Calculated properties

When PdZn₁₁In (#12) is calculated with r2SCAN meta-GGA, the Pd 4d partial density of states at the Fermi level per eV per Pd atom is 0.16, the Zn 3d partial density of states at the Fermi level per eV per Zn atom is 0.007, the In 5s partial density of states at the Fermi level per eV per In atom is 0.19 and the In 5p partial density of states at the Fermi level per eV per In atom is 0.25.

When MgInSn (#10) is calculated with r2SCAN meta-GGA, the plasma frequency ωp is 8.15 eV, the RMS Fermi velocity is 12.6 ×10⁵ m/s, the figure of merit ρ0λ is 9.79 ×10⁻¹⁶ Ω m², the plasma frequency along the direction where it is lowest is 7.45 eV, the ωp,max is 8.55 eV and the resistivity × MFP along the best axis is 8.93 ×10⁻¹⁶ Ω m².